Simulation summary

[MACE-MPA-0 (a learned potential that was trained on PBE), at its own relaxed structure and not DFT's] zinc-blende gallium phosphide: formation enthalpy = -0.43 eV/atom [measured: formation enthalpy -24.8 kcal/mol (sphalerite, 298 K, from cell with red phosphorus, emf)]
[r²SCAN+rVV10] MgAl3NOF12 [P1, triclinic]: formation enthalpy = -3.35 eV/atom
[PBEsol] YAuS2 [R-3m, rhombohedral]: formation enthalpy = -1.29 eV/atom
[r²SCAN+U] manganese molybdate [Cmcm, orthorhombic]: formation enthalpy = -2.05 eV/atom [measured: MnMoO4 (C2/m): formation enthalpy -284.8 kcal/mol (298 K, solution calorimetry)]
[PET-OMAD-S (machine-learned potential)] Nb4CN [I-4m2, tetragonal]: formation enthalpy = -0.74 eV/atom
[r2SCAN] Pd2Ag2Zn [I4/mmm, tetragonal]: formation enthalpy = -0.31 eV/atom
[PET-MAD-S 1.6 (machine-learned potential)] NbWTiC3 [P3m1, trigonal]: formation enthalpy = -0.07 eV/atom
[PET-OMat-S (machine-learned potential)] Ni2CoAuSe8 [C2/m, monoclinic]: formation enthalpy = -0.19 eV/atom